[hybrid DFT (HSE06)] amorphous O60La40, electrons trapped by the film itself, mean over sites (remark: this method failed its lab check; a learned potential made the glass): effective correlation energy U (charge -1) = 0.41 eV
[hybrid DFT (HSE06)] amorphous O66.67Zr33.33, electrons trapped by the film itself, mean over sites (remark: this method failed its lab check; a learned potential made the glass): effective correlation energy U (charge -1) = 0.14 eV
[hybrid DFT (HSE06)] amorphous LaAlO3, Hf on La's site, mean over sites (remark: this method failed its lab check; a learned potential made the glass; only 3 of 6 sites gave a value): effective correlation energy U (charge 0) = 0.46 eV